First-principles data

Within DFT-r2SCAN, tetragonal SnHfLa [#129] is found to have a field gradient Vzz (La) of -2.94 ×10²¹ V/m², a field gradient's asymmetry (La) of 0.00, a quadrupole coupling size (La) of 14.7 MHz, a highest NQR line (La) of 3.14 MHz, a field gradient Vzz (Hf) of -0.40 ×10²¹ V/m² and a field gradient's asymmetry (Hf) of 0.18.
Within r²SCAN+rVV10, monoclinic In$_{3}$LaSe$_{6}$ [#11] is found to have a field gradient Vzz (La) of 5.02 ×10²¹ V/m², a field gradient's asymmetry (La) of 0.34, a quadrupole coupling size (La) of 25.0 MHz and a highest NQR line (La) of 5.30 MHz.
Within DFT-r2SCAN, tetragonal Mn$_{2}$WV [#123] is found to have a field gradient Vzz (Mn) of 0.31 ×10²¹ V/m², a field gradient's asymmetry (Mn) of 0.00, a quadrupole coupling size (Mn) of 2.49 MHz and a highest NQR line (Mn) of 0.746 MHz.
monoclinic AgTl$_{3}$Na$_{2}$Br$_{6}$ [#12] was studied in r²SCAN+rVV10, where its field gradient Vzz (Na) equals 0.173 ×10²¹ V/m², its field gradient's asymmetry (Na) equals 0.15, its quadrupole coupling size (Na) equals 0.435 MHz, its highest NQR line (Na) equals 0.218 MHz, its field gradient Vzz (Ag) equals -1.67 ×10²¹ V/m² and its field gradient's asymmetry (Ag) equals 0.81.
Within r²SCAN+rVV10, monoclinic C$_{8}$H$_{14}$CuO$_{12}$ [#4] is found to have a field gradient Vzz (Cu) of -16.7 ×10²¹ V/m², a field gradient's asymmetry (Cu) of 0.30, a quadrupole coupling size (Cu) of 89.1 MHz and a highest NQR line (Cu) of 45.2 MHz.
monoclinic CoWP$_{2}$O$_{8}$ [#11] was studied in r²SCAN+U, where its field gradient Vzz (Co) equals 10.2 ×10²¹ V/m², its field gradient's asymmetry (Co) equals 0.68, its quadrupole coupling size (Co) equals 104 MHz, its highest NQR line (Co) equals 21.2 MHz, its field gradient Vzz (W) equals 43.6 ×10²¹ V/m² and its field gradient's asymmetry (W) equals 0.75.
Within r²SCAN+U, monoclinic Fe$_{4}$La$_{3}$CaO$_{12}$ [#6] is found to have a field gradient Vzz (Ca) of -2.42 ×10²¹ V/m², a field gradient's asymmetry (Ca) of 0.03, a quadrupole coupling size (Ca) of 2.39 MHz and a highest NQR line (Ca) of 0.512 MHz.
Within DFT-r2SCAN, monoclinic BiSc$_{3}$AsO [#11] is found to have a field gradient Vzz (Bi) of 17.3 ×10²¹ V/m², a field gradient's asymmetry (Bi) of 0.39, a quadrupole coupling size (Bi) of 177 MHz, a highest NQR line (Bi) of 29.1 MHz, a field gradient Vzz (As) of 2.17 ×10²¹ V/m² and a field gradient's asymmetry (As) of 0.87.
orthorhombic SnTl$_{2}$Te$_{3}$ [#62] was studied in r²SCAN+rVV10, where its field gradient Vzz (Sn) equals 6.04 ×10²¹ V/m² and its field gradient's asymmetry (Sn) equals 0.22.
NiRhZnIn [Pmmm] was studied in DFT-r2SCAN, where its field gradient Vzz (Ni) equals 2.83 ×10²¹ V/m², its field gradient's asymmetry (Ni) equals 0.42, its quadrupole coupling size (Ni) equals 11.1 MHz, its highest NQR line (Ni) equals 5.70 MHz, its field gradient Vzz (Rh) equals 2.74 ×10²¹ V/m² and its field gradient's asymmetry (Rh) equals 0.78.
Within r²SCAN+rVV10, Sr2CaAuN [P4/mmm] is found to have a field gradient Vzz (Sr) of -21.1 ×10²¹ V/m², a field gradient's asymmetry (Sr) of 0.07, a quadrupole coupling size (Sr) of 155 MHz, a highest NQR line (Sr) of 25.9 MHz, a field gradient Vzz (Ca) of -12.6 ×10²¹ V/m² and a field gradient's asymmetry (Ca) of 0.00.
Within DFT-r2SCAN, Ba4AgSb3O12 [Im-3m] is found to have a field gradient Vzz (Ag) of 0.00 ×10²¹ V/m², a field gradient Vzz (Ba) of 0.24 ×10²¹ V/m², a field gradient's asymmetry (Ba) of 0.00, a quadrupole coupling size (Ba) of 1.39 MHz, a highest NQR line (Ba) of 0.695 MHz and a field gradient Vzz (Sb) of -31.0 ×10²¹ V/m².
Within DFT-r2SCAN, monoclinic ZnVTi [#11] is found to have a field gradient Vzz (Ti) of -2.76 ×10²¹ V/m², a field gradient's asymmetry (Ti) of 0.42, a quadrupole coupling size (Ti) of 16.5 MHz, a highest NQR line (Ti) of 3.47 MHz, a field gradient Vzz (V) of 2.01 ×10²¹ V/m² and a field gradient's asymmetry (V) of 0.12.
Within DFT-r2SCAN, tetragonal ordered Ba$_{1.5}$Ca$_{0.5}$Zn [#123] is found to have a field gradient Vzz (Ca) of 0.44 ×10²¹ V/m², a field gradient's asymmetry (Ca) of 0.00, a quadrupole coupling size (Ca) of 0.436 MHz, a highest NQR line (Ca) of 0.093 MHz, a field gradient Vzz (Zn) of 0.53 ×10²¹ V/m² and a field gradient's asymmetry (Zn) of 0.00.
trigonal KLa(SO$_{4}$)$_{2}$·H$_{2}$O [#154] was studied in DFT-r2SCAN, where its field gradient Vzz (K) equals -2.38 ×10²¹ V/m², its field gradient's asymmetry (K) equals 0.00, its quadrupole coupling size (K) equals 3.47 MHz, its highest NQR line (K) equals 1.74 MHz, its field gradient Vzz (La) equals 4.23 ×10²¹ V/m² and its field gradient's asymmetry (La) equals 0.98.
Within DFT-r2SCAN, orthorhombic Pt$_{5}$Ta [#65] is found to have a field gradient Vzz (Ta) of -5.78 ×10²¹ V/m², a quadrupole coupling size (Ta) of 443 MHz and a highest NQR line (Ta) of 92.4 MHz.